monoclinic Ge2Si3 (space group Cm, monoclinic) was studied in PET-OMat-S (machine-learned potential), where its unit cell volume equals 432.3 Å³, its number of atoms in the cell equals 20 and its volume per atom equals 21.62 Å³.
Within r2SCAN+rVV10, trigonal VMo2TaTe8 (space group P3m1, trigonal) is found to have a unit cell volume (Z = 1) of 316.7 Å³.
orthorhombic GaHfN (space group Pmn2_1, orthorhombic) was studied in r2SCAN, where its unit cell volume equals 1025 Å³ and its number of formula units Z equals 24.
Within PBE, W3SeO12 (space group Pmm2) is found to have a unit cell volume of 222.4 Å³, a number of atoms in the cell of 16 and a volume per atom of 13.90 Å³.
orthorhombic LaRh3Sb (space group Imma, orthorhombic) was studied in r2SCAN, where its unit cell volume equals 388.4 Å³, its number of atoms in the cell equals 20 and its volume per atom equals 19.42 Å³.
KGaAl2SnP4 (space group R3m) was studied in r2SCAN+rVV10, where its unit cell volume (hexagonal axes) equals 618.0 Å³, its number of atoms in the cell equals 27 and its volume per atom equals 22.89 Å³.
orthorhombic CuAsTe (space group Pnma, orthorhombic) was studied in r2SCAN, where its unit cell volume equals 296.5 Å³ and its number of formula units Z equals 4.
Within PET-MAD-S 1.6 (machine-learned potential), monoclinic Rb2TeBr3ClI2 (space group Cm, monoclinic) is found to have a unit cell volume of 685.6 Å³, a number of atoms in the cell of 18 and a volume per atom of 38.09 Å³.
trigonal Pt2PdAu3 (space group P-3m1, trigonal) was studied in r2SCAN, where its unit cell volume (Z = 2) equals 194.9 Å³ and its volume per atom equals 16.24 Å³.
Within PET-OMAD-S (machine-learned potential), monoclinic ZnPt2Si2 (space group C2/m, monoclinic) is found to have a unit cell volume (10 atoms) of 158.6 Å³.
tetragonal BaAgAl6 (space group P4/mmm, tetragonal) was studied in PBEsol, where its unit cell volume (Z = 1) equals 168.6 Å³ and its volume per atom equals 21.08 Å³.
RbCoOSe (space group P21) was studied in r2SCAN+rVV10, where its unit cell volume (Z = 4) equals 382.1 Å³.
monoclinic Al2Ge2O7 (space group C2/c, monoclinic) was studied in rigid-ion Morse (force field), where its unit cell volume (44 atoms) equals 500.1 Å³.
Within r2SCAN, monoclinic Na2TiV2S6 (space group C2/m, monoclinic) is found to have a unit cell volume (Z = 2) of 423.9 Å³.
hexagonal CsScCl3 (space group P6_3/mmc, hexagonal) was studied in r2SCAN+rVV10, where its unit cell volume equals 277.6 Å³ and its number of atoms in the cell equals 10.
Within r2SCAN, tetragonal AcCmTl2Po4 (space group I-4m2, tetragonal) is found to have a unit cell volume (16 atoms) of 636.8 Å³ and a volume per atom of 39.80 Å³.
Within PBE, rhombohedral Sr2Hf7O16 (space group R-3, rhombohedral) is found to have a unit cell volume (hexagonal axes, 75 atoms) of 950.6 Å³ and a volume per atom of 12.67 Å³.
Y3VO6 (space group Ia-3) was studied in r2SCAN+U+rVV10, where its unit cell volume (80 atoms) equals 1091 Å³.
Within PET-MAD-S 1.6 (machine-learned potential), orthorhombic Cs2MgI3Cl (space group Immm, orthorhombic) is found to have a unit cell volume (Z = 2) of 584.2 Å³.
monoclinic Zn2Ga3Al3 (space group C2/m, monoclinic) was studied in r2SCAN, where its unit cell volume equals 256.2 Å³ and its number of formula units Z equals 2.
ZrPd6Al5 (space group Cmmm) was studied in r2SCAN, where its unit cell volume equals 361.0 Å³ and its number of atoms in the cell equals 24.
monoclinic Si2GeC (space group Pm, monoclinic) was studied in GFN1-xTB (tight binding), where its unit cell volume equals 266.1 Å³ and its number of formula units Z equals 4.
Within r2SCAN, Sc2CrAlC (space group P4/mmm) is found to have a unit cell volume of 80.65 Å³ and a number of formula units Z of 1.
orthorhombic Mg2Zn (space group Ibam, orthorhombic) was studied in r2SCAN, where its unit cell volume equals 231.4 Å³ and its number of formula units Z equals 4.